First-principles data

CuK2RbF8 (P2/m) by r2SCAN + SOC => magnetic anisotropy energy density 0.074 MJ/m³, magnetocrystalline energy 0.088 meV per magnetic atom
ordered Sc3Ga0.25Al0.75 (P4/mmm), neutral V_Sc (site 4 of 5), 32 atoms per supercell, pure elements as reference by GGA-PBEsol => formation energy 1.55 eV
ZnGaON (Pmc21) by r²SCAN => modulus of rigidity 72.0 GPa, modulus of elasticity in tension 189 GPa, negative ratio of transverse to axial strain 0.31, calculated density 5.89 g/cc, bulk modulus −V(∂P/∂V) 167 GPa, universal anisotropy index A^U 0.14
Zr2CuSe4 (Fd-3m) by r²SCAN => modulus of rigidity 26.4 GPa, modulus of elasticity in tension 71.2 GPa, negative ratio of transverse to axial strain 0.35, calculated density 5.76 g/cc, bulk modulus −V(∂P/∂V) 79.8 GPa, universal anisotropy index A^U 0.03
CrTlO4 (Pnma) by r²SCAN => Bader partial charge averaged over Tl sites 1.36 e, Bader partial charge averaged over Cr sites 2.19 e, Bader partial charge averaged over O sites -0.89 e
hexagonal InYO3 (P63cm), Mn_In by r2SCAN with HSE06 band edges (remark: further charges may be stable) => charge-state transition level (0/-) referenced to the VBM 3.35 eV
Pd2Ir2Co (I4/mmm) by LDA => N(E) within ~0.2 eV of EF 1.525 states/eV per atom, spin polarisation in the vicinity of the Fermi level -4.54 %, maximum spin magnetic moment on a single atom 0.921 μB
wurtzite InSb (P63mc), -1.2% uniaxial strain parallel to [0001] by HSE06 => theoretical bandgap 0.42 eV [measured: unstrained InSb (F-43m): band gap 0.17 eV (298 K)]